Simulation summary

compound & symmetry & case & functional & remark & top zone-centre optical mode [cm^-1] \\
\hline
monoclinic Sn$_2$PtS$_3$Se$_3$ & Cm & at 3 GPa & r2SCAN+rVV10 & without LO-TO splitting & 337 \\
rhombohedral Hg$_5$Se$_4$Te & R3m & - & PBEsol & without LO-TO splitting & 174 \\
rhombohedral MgZn$_4$Se$_3$Te$_2$ & R3m & - & PET-MAD-S 1.6 (machine-learned potential) & without LO-TO splitting & 301 \\
ZnCrTiS4 & Imma & - & r2SCAN+U & without LO-TO splitting & 390 \\
NbAu3Ni & C2/c & - & PET-OMat-S (machine-learned potential) & without LO-TO splitting & 200 \\
monoclinic Cd$_3$ZnSe$_3$Te & Cm & at 1.5 GPa & PBEsol & without LO-TO splitting & 207 \\
β-strontium cyanamide & - & - & r2SCAN & without LO-TO splitting & 2040 \\
tetragonal krypton dichloride (KrCl$_2$) & P4$_2$/mnm & - & rVV10 & without LO-TO splitting & 483 \\
InAsO4 & Pnma & - & r2SCAN & without LO-TO splitting & 911 \\
cubic WMo & Fd$\bar{3}$m & - & r2SCAN & without LO-TO splitting & 218 \\
rhombohedral Y$_3$Ag$_4$AsS$_8$ & R$\bar{3}$m & - & r2SCAN & has imaginary modes; without LO-TO splitting & 298 \\
monoclinic Cu$_2$HgSnS$_2$Te$_2$ & C2 & - & PET-OMat-S (machine-learned potential) & without LO-TO splitting & 287 \\